| Crystal | Space group | Method | Volume-normalised absorption cross-section of a small spherical particle in water over 400–700 nm [μm²/μm³] | Volume-normalised absorption cross-section of a small spherical particle in water over 700–1350 nm [μm²/μm³] |
|---|---|---|---|---|
| Zr$_{3}$Nb$_{2}$Ge$_{3}$ | P6$_{3}$/mcm, hexagonal | r²SCAN | 14 | 4.3 |
| La$_{2}$Cu$_{3}$AuAl$_{4}$ | P$\bar{4}$m2, tetragonal | r²SCAN | 22 | 6.2 |
| Sc$_{6}$PdC$_{4}$ | Cmcm, orthorhombic | r²SCAN | 17 | 5.1 |
| CeAl$_{4}$ | I4/mmm, tetragonal | r²SCAN | 10 | 4.7 |
| La$_{4}$GeTeSe$_{2}$ | P2/m, monoclinic | r2SCAN+rVV10 | 16 | 15 |
| Pd$_{5}$Au$_{6}$Sn | Immm, orthorhombic | r²SCAN | 22 | 4.6 |
| Zr2Cu2Sn | P4/mbm | r²SCAN | 15 | 5.0 |
| LaRhSe | P3m1, trigonal | r²SCAN | 14 | 2.6 |